| Compound | Symmetry | Method | Reflectance (450 nm) [%] | Reflectance (550 nm) [%] | Reflectance (633 nm) [%] | Reflectance (650 nm) [%] |
|---|---|---|---|---|---|---|
| AuCo4Se8 | F-43m, cubic | r²SCAN | 42 | 44 | 41 | 42 |
| LaNi3Pd2 | P6/mmm | r²SCAN | 57 | 58 | 60 | 60 |
| Al3Hf5Zr | P6_3/mcm, hexagonal | r²SCAN | 51 | 49 | 48 | 49 |
| BiGaIn4 | Immm, orthorhombic | r²SCAN | 82 | 81 | 81 | 81 |
| Au9Pd2Sr3 | Immm, orthorhombic | r²SCAN | 47 | 46 | 51 | 52 |
| Al2HfPd4Zr | P-6m2, hexagonal | r²SCAN | 48 | 41 | 33 | 31 |
| K3Mn2O8 | R-3m | r²SCAN+U | 15 | 24 | 19 | 18 |
| Y2PtZn16 | R3m | r²SCAN | 58 | 55 | 57 | 59 |
| Mg15Sb | P-6m2, hexagonal | r²SCAN | 86 | 86 | 85 | 85 |
| Fe2PdPt | Cmmm, orthorhombic | r²SCAN | 57 | 61 | 61 | 61 |
| Cu2Si2Yb | I4/mmm, tetragonal | r²SCAN | 40 | 41 | 44 | 46 |
| Sn2Zn | Fm-3m, cubic | r²SCAN | 81 | 91 | 92 | 92 |
| Au2Ga2SrZn | P-3m1, trigonal | r²SCAN | 56 | 65 | 64 | 63 |
| Nb5Sn3Zn | P6_3/mcm, hexagonal | r²SCAN | 46 | 48 | 52 | 53 |
| Mg8Rh2In | C2/m | r²SCAN | 69 | 69 | 72 | 72 |
| AuCaSb | P6_3mc, hexagonal | r²SCAN | 55 | 59 | 54 | 52 |
| Co2CuTa | P4/mmm, tetragonal | r²SCAN | 62 | 62 | 61 | 63 |
| CrNi2Si3 | Pmc2_1, orthorhombic | r²SCAN | 43 | 45 | 46 | 47 |
| Al9RhSr | P6_3/mmc, hexagonal | r²SCAN | 67 | 64 | 66 | 65 |
| Ca3GaZn2 | P4/mmm, tetragonal | r²SCAN | 58 | 54 | 55 | 57 |
| Mg2Sc2Ti | I4/mmm, tetragonal | r²SCAN | 54 | 64 | 63 | 63 |
| Al4Tb | Imma, orthorhombic | r²SCAN | 67 | 65 | 67 | 66 |
| Ca2NiPt3As4 | P-4m2 | r²SCAN | 35 | 45 | 58 | 58 |
| BiTi2Se6 | C2/m | r²SCAN+rVV10 | 32 | 38 | 39 | 40 |
| SrAg4In4 | I4/m | r²SCAN | 75 | 74 | 71 | 71 |
| Ag5Al | P2/m, monoclinic | r²SCAN | 68 | 77 | 84 | 85 |
| Y2AuZn7 | P-4m2 | r²SCAN | 39 | 61 | 72 | 74 |
| AlBa2In4Zn3 | P-4m2, tetragonal | r²SCAN | 58 | 54 | 57 | 57 |
| AlCrGa | P4_2/mmc, tetragonal | r²SCAN | 59 | 50 | 44 | 43 |
| Co3CrTa2 | R-3m, rhombohedral | r²SCAN | 60 | 60 | 61 | 61 |
| Au3CdMg2Y3 | Amm2, orthorhombic | r²SCAN | 55 | 62 | 61 | 59 |
| Fe2GaNi | I4/mmm, tetragonal | r²SCAN | 50 | 56 | 60 | 61 |